Calculated properties

Fe2Ir3 in R-3m | r2SCAN meta-GGA | theoretical Eg 0.0 eV
In2GaP2As in Immm, at 20 GPa | WC | theoretical Eg 0.0 eV
Mg2PbCl6 in P-31m | HSE06 hybrid DFT | theoretical Eg 5.2 eV
Ba2NpNbO6 in C2/m | HSE06 hybrid DFT | theoretical Eg 0.8 eV
B2AsP in No. 26 | HSE06 hybrid DFT | theoretical Eg 1.5 eV
Ag2Bi2S3Cl2 in No. 2 | HSE06 hybrid DFT | theoretical Eg 2.6 eV
La6CN2 in P-1, (110) surface, 12.4 Å film | r2SCAN meta-GGA | theoretical Eg 0.0 eV
Y(ClO4)3 in No. 176 | HSE06 hybrid DFT | theoretical Eg 7.3 eV
Li3SeF in No. 221 | DFT-LDA | theoretical Eg 4.0 eV
SnPtS4 in No. 156, -3% biaxial strain in the (0001) plane, other dimensions held | DFT-LDA | theoretical Eg 0.7 eV
CsCl-type ThBi | HSEsol+SOC | theoretical Eg 0.0 eV
BaS2O6 in No. 146, on the lattice of CaS2O6 | PBEsol+D3(BJ) | theoretical Eg 5.5 eV
SnAs2O5 in No. 60 | HSE06 hybrid DFT | theoretical Eg 2.1 eV
Ti4Ir2Si3Ge in No. 71 | HSE12+SOC | theoretical Eg 0.0 eV
W4BC in No. 13, +1.5% biaxial strain in the (100) plane | SCAN | theoretical Eg 0.0 eV
Ag5In2O6 in No. 162 | r2SCAN meta-GGA | theoretical Eg 0.0 eV
Ir3Zn7 in C2/m, (100) surface, 13.3 Å film | HSE06 hybrid DFT | theoretical Eg 0.0 eV
In3Ga2AsSb4 in No. 160 | HISS+SOC | theoretical Eg 0.2 eV
KCuUTe3 in No. 63 | HSE06 hybrid DFT | theoretical Eg 1.6 eV
W3VS3Se5 in No. 156 | GAM | theoretical Eg 0.0 eV
Na3Y2CrO6 in No. 12 | HSE06 hybrid DFT | theoretical Eg 4.8 eV
Y6ZnSe2S3 in No. 12 | HSE06 hybrid DFT | theoretical Eg 0.0 eV
HfW2O6 in P-31m | r2SCAN meta-GGA | theoretical Eg 0.0 eV
ordered Si0.5Ge0.5 in No. 187, -1.5% biaxial strain in the (10-10) plane | GW (G0W0 from r²SCAN) | theoretical Eg 0.9 eV; vs observed: Si0.5Ge0.5 (alloy, amorphous): optical gap = 1.45 eV (film, hydrogenated a-Si,Ge:H, about 50 at.% Ge, glow discharge, Tauc plot)